Simulation summary

Task: estimate the r2SCAN result for Ni$_{3}$Sn$_{4}$ with 4 of 9 Ni atoms replaced by Co and 5 of 12 Sn atoms by Sb (remark: it fails the test of stability).
Answer: volumetric change from elements to compound -16.01 %, formation energy relative to the pure elements -0.1169 eV/atom and energy above competing phases 0.0672 eV/atom

Task: estimate the r2SCAN result for solid Au$_{9}$In$_{4}$.
Answer: volumetric change from elements to compound -6.54 %, formation energy relative to the pure elements -188.4 kJ/mol, energy above competing phases 29.0 kJ/mol, Young's modulus E 58.100 GPa, B$_{0}$ 112.6 GPa and polycrystalline shear modulus 20.6 GPa

Task: estimate the r2SCAN result for solid NiZn.
Answer: volumetric change from elements to compound -7.31 %, formation energy relative to the pure elements -49.0 kJ/mol, energy above competing phases -30 kJ/mol, Young's modulus E 187 GPa, B$_{0}$ 170 GPa and polycrystalline shear modulus 71 GPa

Task: estimate the r2SCAN result for PtSn4 with Co on 2 of 4 Pt sites and Bi on 8 of 16 Sn sites (remark: it fails the test of stability).
Answer: volumetric change from elements to compound -10.6 %, formation energy relative to the pure elements -0.0283 eV/atom and energy above competing phases 0.13 eV/atom

Task: estimate the r2SCAN result for Bi-doped Au$_{7}$In$_{3}$ (Bi on 7/18 In sites) (remark: it fails the test of stability).
Answer: volumetric change from elements to compound -5.15 %, formation energy relative to the pure elements -0.0756 eV/atom and energy above competing phases 0.0292 eV/atom

Task: estimate the r2SCAN result for solid Co$_{3}$Sn$_{2}$.
Answer: volumetric change from elements to compound -12.06 %, formation energy relative to the pure elements 13.95 kJ/mol, energy above competing phases 18.60 kJ/mol, Young's modulus E 131.800 GPa, B$_{0}$ 123.8 GPa and polycrystalline shear modulus 49.8 GPa

Task: estimate the r2SCAN result for Sb-doped PdSn$_{2}$ (Sb on 3/16 Sn sites).
Answer: volumetric change from elements to compound -7.21 %, formation energy relative to the pure elements -0.3716 eV/atom and energy above competing phases 0.0346 eV/atom

Q: What does r2SCAN give for Ni$_{2}$Ga with 3 of 16 Ni atoms replaced by Pt and 2 of 8 Ga atoms by In (remark: it fails the test of stability)?
A: The volumetric change from elements to compound is -13.3 %, the formation energy relative to the pure elements is -0.322 eV/atom and the energy above competing phases is 0.056 eV/atom.

Task: estimate the r2SCAN result for FeSn$_{2}$ with 4 of 8 Fe atoms replaced by Au and 8 of 16 Sn atoms by Pb (remark: it fails the test of stability).
Answer: volumetric change from elements to compound -5.32 %, formation energy relative to the pure elements 0.0830 eV/atom and energy above competing phases 0.17 eV/atom

Task: estimate the r2SCAN result for Pb-doped AgIn$_{2}$ (Pb on 8/16 In sites).
Answer: volumetric change from elements to compound -2.28 %, formation energy relative to the pure elements -0.001028 eV/atom and energy above competing phases 0.032 eV/atom

Q: What does r2SCAN give for Cu10Sn3 with Co on 4 of 20 Cu sites and Bi on 2 of 6 Sn sites (remark: it fails the test of stability)?
A: The volumetric change from elements to compound is -10.11 %, the formation energy relative to the pure elements is 0.1363 eV/atom and the energy above competing phases is 0.1523 eV/atom.

Task: estimate the r2SCAN result for AgIn with 2 of 10 Ag atoms replaced by Au and 5 of 10 In atoms by Bi (remark: it fails the test of stability).
Answer: volumetric change from elements to compound -2.66 %, formation energy relative to the pure elements 0.0489 eV/atom and energy above competing phases 0.16 eV/atom

Task: estimate the r2SCAN result for Sb-doped CuAl (Sb on 2/10 Al sites) (remark: it fails the test of stability).
Answer: volumetric change from elements to compound -3.27 %, formation energy relative to the pure elements -0.0962 eV/atom and energy above competing phases 0.1442 eV/atom

Task: estimate the r2SCAN result for PtAl with Ga on 3 of 12 Al sites.
Answer: volumetric change from elements to compound -8.83 %, formation energy relative to the pure elements -1.002 eV/atom and energy above competing phases -0.00019 eV/atom

Task: estimate the r2SCAN result for Ni2In3.
Answer: volumetric change from elements to compound -11.9 %, formation energy relative to the pure elements -107.5 kJ/mol, energy above competing phases -10.0 kJ/mol, Young's modulus E 143 GPa, B$_{0}$ 109 GPa and polycrystalline shear modulus 56 GPa

Task: estimate the r2SCAN result for Co-doped Pd$_{3}$In (Co on 4/18 Pd sites) (remark: it fails the test of stability).
Answer: volumetric change from elements to compound -8.73 %, formation energy relative to the pure elements -0.3477 eV/atom and energy above competing phases 0.1111 eV/atom